Computed values

LiCa₂C₁₂As (space group P3̄m1, no. 164)
functional: r2SCAN
unit cell volume (Z = 1): 185.6 Å³
volume per atom: 11.60 Å³

SrHgTl₂ (space group P4/mmm, no. 123)
functional: PBEsol
unit cell volume: 112.3 Å³
number of atoms in the cell: 4

Y₂HfN₃ (space group C2/m, no. 12)
functional: r2SCAN+SOC
unit cell volume (Z = 2): 160.9 Å³
volume per atom: 13.41 Å³

ScTiRu (space group Pmmm)
functional: PET-OMat-S (machine-learned potential)
unit cell volume (Z = 4): 207.6 Å³